## hexagonal Mn6NiBi2 in P-62m
PBEsol+DMFT results
largest local d moment surviving at long times in the paramagnet: 3.726 μB
maximum short-time (τ = 0) d-shell moment: 3.835 μB

## orthorhombic ZrNiBi in Cmcm
PBEsol+DMFT results
largest local d moment surviving at long times in the paramagnet: 0.033 μB
maximum short-time (τ = 0) d-shell moment: 1.039 μB
effective mass enhancement: 1.078

## trigonal NaLiNb2S4 in P-3m1
PBEsol+DMFT results
largest local d moment surviving at long times in the paramagnet: 0.000 μB
maximum short-time (τ = 0) d-shell moment: 1.653 μB

## tetragonal Mn3B2 in P4/mbm
PBEsol+DMFT results
largest local d moment surviving at long times in the paramagnet: 1.385 μB
maximum short-time (τ = 0) d-shell moment: 2.353 μB

## orthorhombic RuWO5 in Pmma, (110) face, 4.0 Å slab
PBEsol+DMFT results
largest local d moment surviving at long times in the paramagnet: 0.601 μB
maximum short-time (τ = 0) d-shell moment: 1.770 μB
effective mass enhancement: 1.413

## hexagonal PdAgC2 in P6_3/mmc
PBEsol+DMFT results
largest local d moment surviving at long times in the paramagnet: 0.002 μB
maximum short-time (τ = 0) d-shell moment: 0.968 μB
effective mass enhancement: 1.006

## Hf3TiFe8 in R3m, +0.75% biaxial strain in the (10-10) plane
PBEsol+DMFT results
largest local d moment surviving at long times in the paramagnet: 0.796 μB
maximum short-time (τ = 0) d-shell moment: 1.950 μB
effective mass enhancement: 1.910

## cubic NbFe2In in Fm-3m, (110) face, 4.3 Å slab
PBEsol+DMFT results
largest local d moment surviving at long times in the paramagnet: 1.282 μB
maximum short-time (τ = 0) d-shell moment: 2.151 μB
effective mass enhancement: 2.698

## monoclinic Ba8GaFe3Se4 in Cm
PBEsol+DMFT results
largest local d moment surviving at long times in the paramagnet: 2.386 μB
maximum short-time (τ = 0) d-shell moment: 2.580 μB

## trigonal WV2S2Se4 in P3m1, +3% shear deformation between [11-20] and [1-100]
PBEsol+DMFT results
largest local d moment surviving at long times in the paramagnet: 0.555 μB
maximum short-time (τ = 0) d-shell moment: 1.863 μB
effective mass enhancement: 1.564

## tetragonal Pd2Ni in I4/mmm, uniaxial strain ∥ [001]: +1%
PBEsol+DMFT results
largest local d moment surviving at long times in the paramagnet: 0.739 μB
maximum short-time (τ = 0) d-shell moment: 1.064 μB

## cubic TiRhCuAl in F-43m
PBEsol+DMFT results
largest local d moment surviving at long times in the paramagnet: 0.164 μB
maximum short-time (τ = 0) d-shell moment: 1.588 μB
effective mass enhancement: 1.132

## monoclinic ZrTiAs2O in C2/m
PBEsol+DMFT results
largest local d moment surviving at long times in the paramagnet: 0.038 μB
maximum short-time (τ = 0) d-shell moment: 1.490 μB
effective mass enhancement: 1.083

## triclinic TaMoCoPt in P-1
PBEsol+DMFT results
largest local d moment surviving at long times in the paramagnet: 0.215 μB
maximum short-time (τ = 0) d-shell moment: 1.745 μB
effective mass enhancement: 1.245

## monoclinic Fe2Pd5 in C2/c, (001) face, 3.5 Å slab
PBEsol+DMFT results
largest local d moment surviving at long times in the paramagnet: 3.045 μB
maximum short-time (τ = 0) d-shell moment: 3.131 μB

## monoclinic ordered Mn2Ga0.5Al2.5 in C2/m, (010) face, 7.9 Å slab
PBEsol+DMFT results
largest local d moment surviving at long times in the paramagnet: 3.379 μB
maximum short-time (τ = 0) d-shell moment: 3.545 μB

## Hf2ZrTa3Mn6 in Cmmm
PBEsol+DMFT results
largest local d moment surviving at long times in the paramagnet: 0.314 μB
maximum short-time (τ = 0) d-shell moment: 1.862 μB
effective mass enhancement: 1.353

## 2H-NbS2 in P6_3/mmc, uniaxial strain ∥ [11-20]: -1%
PBEsol+DMFT results
largest local d moment surviving at long times in the paramagnet: 0.249 μB
maximum short-time (τ = 0) d-shell moment: 1.690 μB
effective mass enhancement: 1.163

## Fe2AlSi in P4/mmm, (110) surface, 3.9 Å film
PBEsol+DMFT results
largest local d moment surviving at long times in the paramagnet: 1.443 μB
maximum short-time (τ = 0) d-shell moment: 2.122 μB
effective mass enhancement: 3.260

## HfTiAl2 in P4/mmm
PBEsol+DMFT results
largest local d moment surviving at long times in the paramagnet: 0.300 μB
maximum short-time (τ = 0) d-shell moment: 1.642 μB
effective mass enhancement: 1.184

## trigonal Ni2PtAl3 in P3m1, biaxially strained by +1% in the (10-10) plane
PBEsol+DMFT results
largest local d moment surviving at long times in the paramagnet: 0.106 μB
maximum short-time (τ = 0) d-shell moment: 0.985 μB
effective mass enhancement: 1.225

## rhombohedral Co3AsO8 in R-3m, under 5 GPa pressure
PBEsol+DMFT results
largest local d moment surviving at long times in the paramagnet: 0.641 μB
maximum short-time (τ = 0) d-shell moment: 1.424 μB
effective mass enhancement: 2.180

## trigonal In3Ag2Co2Sb3 in P3m1
PBEsol+DMFT results
largest local d moment surviving at long times in the paramagnet: 0.186 μB
maximum short-time (τ = 0) d-shell moment: 1.364 μB
effective mass enhancement: 1.232

## NiTi in P31m, -2% uniaxial strain along [0001]
PBEsol+DMFT results
largest local d moment surviving at long times in the paramagnet: 0.301 μB
maximum short-time (τ = 0) d-shell moment: 1.659 μB
effective mass enhancement: 1.316